{"formula": "Sn2Si3", "sg": "#166", "xc": "HSE06 hybrid DFT", "calculated min. direct gap [eV]": 0.414}
{"formula": "AgGaSTe", "sg": "#24", "xc": "GW (G0W0 from HSE06)", "calculated min. direct gap [eV]": 1.795}
{"formula": "Al4CO4", "sg": "#36", "case": "+0.5% biaxial strain in the (001) plane", "xc": "HSE06 hybrid DFT", "calculated min. direct gap [eV]": 5.313}
{"formula": "BaCa2S3", "sg": "#71", "xc": "HSE06 hybrid DFT", "calculated min. direct gap [eV]": 3.414, "orientationally averaged effective hole mass (harmonic average) [m_e]": 0.534, "VRH shear modulus G [GPa]": 32.72, "VRH Young's modulus [GPa]": 81.32, "νH": 0.243, "speed of sound (longitudinal, polycrystalline) [km/s]": 5.421}
{"formula": "Ga2B3N5", "sg": "#8", "xc": "evGW0@PBEsol", "calculated min. direct gap [eV]": 5.113}
{"formula": "Ag4Fe2Sn2Se7S", "sg": "Pm", "xc": "HSE12s", "calculated min. direct gap [eV]": 1.230, "largest local magnetic moment (spin contribution) [μ_B]": 3.617}
{"formula": "MgHg3ZnTe5", "sg": "R3m", "case": "+2.4% uniaxial strain along [11-20], other dimensions held", "xc": "HSE06 hybrid DFT", "calculated min. direct gap [eV]": 0.439}
{"formula": "InAl4PAs4", "sg": "#160", "xc": "vdW-DF3-opt2", "calculated min. direct gap [eV]": 1.081}
{"formula": "InAlSb2", "sg": "R3m", "case": "+2% biaxial strain in the (0001) plane", "xc": "r2SCAN meta-GGA", "calculated min. direct gap [eV]": 0.713}
{"formula": "C8H10N14O4", "sg": "#2", "case": "+1% biaxial strain in the (001) plane", "xc": "PBEsol0", "calculated min. direct gap [eV]": 4.126}
{"formula": "ZnHfO3", "sg": "#148", "xc": "N12-SX", "calculated min. direct gap [eV]": 6.214}
{"formula": "CsSrBr3", "sg": "#62", "xc": "AM05", "calculated min. direct gap [eV]": 4.369}